When tetragonal AlV$_{2}$O$_{4}$ (space group I4$_{1}$/amd) is calculated with r²SCAN+U, the magnetic moment per formula unit is 0.00 μB. When K2PdBi2 (space group Cmcm) is calculated with DFT (PBE), the magnetic moment per formula unit is 0.00 μB. When Sr4VO6 (space group I4/mmm) is calculated with HSE06 hybrid DFT, the magnetic moment per formula unit is 1.00 μB. We ran r2SCAN meta-GGA on Ba2YMoO6 (space group Fm-3m) and found that its magnetic moment per formula unit is 1.0 μB.